According to G0W0@PBEsol, hexagonal tungsten monocarbide (start: PBEsol) has an inelastic lifetime τ of 2 eV electrons from PBEsol-based G0W0 of 12.7 fs, an electron inelastic mean free path at 2 eV (G0W0 on top of PBEsol) of 9.6 nm, a hole lifetime at 2 eV (G0W0 on PBEsol) of 9.9 fs, a hole IMFP at 2 eV from PBEsol-based G0W0 of 3.6 nm and an electron inelastic mean free path at 5 eV (G0W0 on top of PBEsol) of 1.9 nm.